{"formula": "FeThN2", "sg": "P4/mmm", "case": "no spin", "xc": "DFT-r2SCAN", "calculated bandgap energy [eV]": 0.00}
{"formula": "orthorhombic Ca-Mg-Ga compound CaMgGa", "sg": "Pnma, No. 62", "xc": "r2SCAN, from the optical spectrum", "ωp,intra [eV]": 3.48}
{"formula": "SrMnAsF", "sg": "P4/nmm", "xc": "DFT-r2SCAN", "E_f [eV per atom]": -2.23}
{"formula": "cubic lanthanum antimonide La₃Sb", "sg": "Pm-3n, No. 223", "xc": "r2SCAN+rVV10", "V/N [Å³/atom]": 32.3}
{"formula": "K2TeOF4", "sg": "Cmcm", "xc": "r2SCAN+rVV10", "theoretical density [g/cm³]": 3.68, "E_hull (compound itself excluded from the hull) [meV per atom]": 10, "cohesive energy per atom [eV per atom]": 3.83}
{"formula": "CoICl", "sg": "Pna21", "xc": "r2SCAN+rVV10", "theoretical density [g/cm³]": 4.09, "E_hull (compound itself excluded from the hull) [meV per atom]": 41, "cohesive energy per atom [eV per atom]": 3.20}
{"formula": "antifluorite rubidium selenide", "sg": "Fm-3m, No. 225", "xc": "HSE06@PBE", "calculated direct gap Eg,dir [eV]": 2.951}
{"formula": "orthorhombic ordered Hg₀.₅Zn₀.₅S₀.₅Se₀.₅", "sg": "Pmm2, No. 25", "xc": "DFT-r2SCAN", "shear modulus (VRH average) [GPa]": 20.87, "modulus of elasticity (Hill average) [GPa]": 56.31, "Poisson's ratio (Voigt–Reuss–Hill average)": 0.349, "longitudinal acoustic velocity (polycrystalline average) [km/s]": 3.732, "polycrystalline transverse sound velocity [km/s]": 1.798}